Computed values

Sr2Ga2Al2TeS7 [No. 8], -1.2% uniaxial strain along [100]; r2SCAN; average transverse strain 0.252 %
Ta4MnC3 [No. 194]; r2SCAN; shear modulus G 139 GPa; elastic modulus 345 GPa
Y2Pt8P [No. 38]; r2SCAN; unscreened intraband plasma energy 3.74 eV; lowest principal unscreened plasma frequency 3.23 eV; quasi-static Q_LSPR (−ε_1/ε_2) at 633 nm 0.27; total solar absorptance of an opaque surface 37 %; T_lum (film thickness 10 nm) 21 %; hyperbolic bandwidth 0.00 eV
gallium(II) oxide (GaO) [No. 44]; r2SCAN; powder d_eff 2.62 pm/V; d_max for E(2ω) ∥ E(ω) 3.47 pm/V; Miller's delta 0.088 pm/V
BaCu2InSe4 [No. 121]; r2SCAN+rVV10; electron occupation of the 5p subshell per barium atom 6.0; Ba 5p-band center vs. E_F (occupied states) -12.53 eV; electron occupation of the 3d subshell per copper atom 9.7; Cu 3d-band center vs. E_F (occupied states) -2.23 eV; electron occupation of the 5s subshell per indium atom 1.0; In 5s-band center vs. E_F (occupied states) -6.45 eV
CaMg2H6 [No. 123], on the lattice of SrMg2H6; vdW-DF-C09; minimum optical phonon frequency ω_min at the Γ point (imaginary modes negative) 119.3 1/cm
Er(HSO4)3-II; r2SCAN (remark: 4f levels left out); ΔE_hull 0.0 meV per atom; D_calc 3.49 g/cm³
Cs2Na2ZrTe4 [No. 21]; HSE06; calculated E_g (direct) 2.51 eV; calculated band gap with SOC 2.47 eV; calculated minimum direct band gap with spin-orbit coupling 2.47 eV
SrMgInZn [No. 160], on the lattice of SrMgAgZn; PBEsol; density of electronic states g(E) within roughly 0.2 eV on either side of the Fermi level 0.619 states/eV per atom; Fermi-surface average of v_F 4.818 10⁵ m/s; ħω_p (directional average) 4.408 eV; intraband plasma energy for polarisation parallel to the basal plane 4.689 eV; bare c-axis plasma frequency ω_p,c 3.783 eV; ⟨ρλ⟩ (orientational average) 14.97 10⁻¹⁶ Ω m²
LiAgZrSe3 [No. 11]; r2SCAN; effective mass of electrons along the crystallographic b axis 0.56 m₀; effective electron mass at 4° to the a* axis 2.1 m₀; electron effective mass m_e* at 4° from c 11 m₀
B4P2AsSb [No. 115]; optB88-vdW; electron effective mass 0.32 m₀
Ba2CaCl6 [No. 71]; r2SCAN+rVV10; electron effective mass 1.30 m₀